Simulation summary

Formula & Space group & Method & Cell volume [Å³] & Number of formula units Z \\
\hline
orthorhombic CN2Nb2W & Amm2 & HSE06 & 127.3 & 2 \\